{"compound": "hexagonal VTaGeC", "space_group": "No. 186", "method": "r²SCAN", "unscreened plasma energy of the conduction electrons [eV]": 4.11, "lowest plasmon energy [eV]": 21.74, "fraction of incident sunlight absorbed by an opaque specimen [%]": 42, "light transmittance τv of a 10 nm layer [%]": 26, "hyperbolic bandwidth [eV]": 0.00, "average imaginary part of the interband relative permittivity (800–2500 nm)": 43}
{"compound": "orthorhombic Pd4NbTi", "space_group": "No. 47", "method": "r²SCAN", "unscreened plasma energy of the conduction electrons [eV]": 4.74, "smallest principal Drude plasma energy ħω_p [eV]": 3.26, "lowest plasmon energy [eV]": 10.27, "fraction of incident sunlight absorbed by an opaque specimen [%]": 43, "light transmittance τv of a 10 nm layer [%]": 21, "hyperbolic bandwidth [eV]": 0.00}
{"compound": "monoclinic PtPd2Ni", "space_group": "No. 12", "method": "r²SCAN", "unscreened plasma energy of the conduction electrons [eV]": 5.57, "smallest principal Drude plasma energy ħω_p [eV]": 4.70, "lowest plasmon energy [eV]": 23.32, "quasi-static Q_LSPR (−ε1/ε2) at 633 nm": 0.71, "fraction of incident sunlight absorbed by an opaque specimen [%]": 27, "light transmittance τv of a 10 nm layer [%]": 20}
{"compound": "monoclinic ordered PdSn0.75Si0.25", "space_group": "No. 6", "method": "r²SCAN", "unscreened plasma energy of the conduction electrons [eV]": 5.04, "smallest principal Drude plasma energy ħω_p [eV]": 4.61, "lowest plasmon energy [eV]": 15.49, "quasi-static Q_LSPR (−ε1/ε2) at 633 nm": 0.06, "fraction of incident sunlight absorbed by an opaque specimen [%]": 39, "light transmittance τv of a 10 nm layer [%]": 20}
{"compound": "tetragonal SnGaGe2", "space_group": "No. 122", "method": "r²SCAN", "unscreened plasma energy of the conduction electrons [eV]": 5.09, "lowest plasmon energy [eV]": 14.42, "fraction of incident sunlight absorbed by an opaque specimen [%]": 53, "light transmittance τv of a 10 nm layer [%]": 52, "hyperbolic bandwidth [eV]": 0.00, "average imaginary part of the interband relative permittivity (800–2500 nm)": 5.9}
{"compound": "monoclinic Mg2SrSi2", "space_group": "No. 11", "method": "r²SCAN", "unscreened plasma energy of the conduction electrons [eV]": 2.30, "smallest principal Drude plasma energy ħω_p [eV]": 0.63, "lowest plasmon energy [eV]": 12.77, "fraction of incident sunlight absorbed by an opaque specimen [%]": 53, "light transmittance τv of a 10 nm layer [%]": 22, "hyperbolic bandwidth [eV]": 0.31}
{"compound": "rhombohedral Ga3Y8Te4Se", "space_group": "No. 166", "method": "r²SCAN+rVV10", "unscreened plasma energy of the conduction electrons [eV]": 1.99, "smallest principal Drude plasma energy ħω_p [eV]": 1.80, "lowest plasmon energy [eV]": 15.21, "fraction of incident sunlight absorbed by an opaque specimen [%]": 58, "light transmittance τv of a 10 nm layer [%]": 47, "hyperbolic bandwidth [eV]": 0.00}
{"compound": "triclinic TaIn2F8", "space_group": "No. 2", "method": "r²SCAN+rVV10", "unscreened plasma energy of the conduction electrons [eV]": 1.95, "smallest principal Drude plasma energy ħω_p [eV]": 0.57, "lowest plasmon energy [eV]": 1.11, "interband absorption onset energy [eV]": 1.17, "width of the transparent region above the plasmon frequency [eV]": 0.06, "fraction of incident sunlight absorbed by an opaque specimen [%]": 83}